Computed values

r2SCAN+D3(BJ) predicts that V3GaO8 [Cm] has a unit cell volume (24 atoms) of 267.2 Å³ and a volume per atom of 11.13 Å³. DFT (PBEsol) predicts that tetragonal C3Si [P-4m2, no. 115] has a volume of the conventional unit cell (4 atoms) of 31.79 Å³ and a volume per atom of 7.947 Å³. DFT (PBEsol) gives monoclinic AlB4N3Sb2 [Cm, no. 8] a unit cell volume (20 atoms) of 266.7 Å³. PET-OMAD-S (machine-learned potential) gives orthorhombic PtAlPb intermetallic [Imma, no. 74] a volume of the unit cell of 230.2 Å³, a number of formula units Z of 4 and a volume per atom of 19.18 Å³. r2SCAN+rVV10 gives triclinic As8Bi7IrS24 [P1, no. 1] a unit cell volume of 939.2 Å³, a number of formula units Z of 1 and a volume per atom of 23.48 Å³. r2SCAN+rVV10 gives trigonal Pd2Sb3Te [P-3m1, no. 164] a conventional cell volume (Z = 2) of 283.4 Å³. DFT (PBEsol) predicts that monoclinic As3Ga2In3P2 [C2, no. 5] (remark: doubtful: it relaxed to a cell whose proportions differ from the given one's by over 8%) has a volume of the conventional unit cell of 496.2 Å³ and a number of atoms in the cell of 20. r2SCAN meta-GGA gives tetragonal TlGaF4 (thallium gallium fluoride) [P4/mmm, no. 123] (remark: doubtful: two programs disagree under PBEsol) a volume of the conventional unit cell of 92.10 Å³ and a number of formula units Z of 1. DFT-LDA gives trigonal BeCd5S2Te4 [P3m1, no. 156] a unit cell volume of 332.0 Å³ and a number of atoms in the cell of 12. r2SCAN meta-GGA gives hexagonal HfN2SZr2 [P63/mmc, no. 194] a unit cell volume (Z = 2) of 163.9 Å³. r2SCAN meta-GGA gives trigonal SrSnIrO6 (strontium tin iridium oxide) [P-31c, no. 163] a cell volume (Z = 2) of 261.0 Å³ and a volume per atom of 14.50 Å³. MACE-MPA-0 (machine-learned potential) gives orthorhombic CaMgTa4O10 (calcium magnesium tantalum oxide) [Amm2, no. 38] (remark: doubtful: it relaxed to a cell whose proportions differ from the given one's by over 8%) a cell volume of 482.9 Å³ and a number of atoms in the cell of 32. r2SCAN meta-GGA predicts that Heusler FeRu2Si has a cell volume V of 202.6 Å³ and a number of atoms in the cell of 16. PET-MAD-S 1.6 (machine-learned potential) gives trigonal SrMgAu2Ge2 (strontium magnesium gold germanide) [P-3m1, no. 164] a cell volume of 127.5 Å³ and a number of formula units Z of 1. DFT (PBEsol) predicts that tetragonal Lu3ScNi2Ga2 intermetallic [I4mm, no. 107] has a volume of the unit cell (16 atoms) of 293.4 Å³. HSE06 hybrid DFT gives triclinic KO4S [P-1, no. 2] (remark: doubtful: it relaxed to a cell whose proportions differ from the given one's by over 8%) a unit cell volume of 196.2 Å³ and a number of formula units Z of 2. HSE06+D3 predicts that triclinic C8H14O6S2 [P-1, no. 2] has a cell volume V of 274.3 Å³, a number of atoms in the cell of 30 and a volume per atom of 9.143 Å³. r2SCAN meta-GGA predicts that orthorhombic MoCr2Ga intermetallic [Ama2, no. 40] has a volume of the conventional unit cell (16 atoms) of 219.8 Å³. r2SCAN meta-GGA predicts that tetragonal SSeZn2 [P-4m2, no. 115] has a unit cell volume of 84.31 Å³ and a number of formula units Z of 1. PET-OMat-S (machine-learned potential) predicts that trigonal Li2ThBi2 intermetallic [P-3m1, no. 164] has a volume of the conventional unit cell (5 atoms) of 143.8 Å³. r2SCAN meta-GGA predicts that Ta2MoVC4 [Pmm2] has a conventional cell volume of 85.42 Å³ and a number of atoms in the cell of 8. r2SCAN meta-GGA predicts that tetragonal In3Ga2As5 (indium gallium arsenide) [I-4m2, no. 119] has a volume of the unit cell of 522.5 Å³ and a number of formula units Z of 2. HISS gives orthorhombic Zr2N (zirconium nitride) [Pnnm, no. 58] a unit cell volume of 95.32 Å³ and a number of atoms in the cell of 6. SevenNet-l3i5 (machine-learned potential) predicts that hexagonal BaSrRu2O6 (barium strontium ruthenium oxide) [P63/mmc, no. 194] has a unit cell volume of 271.8 Å³ and a number of atoms in the cell of 20.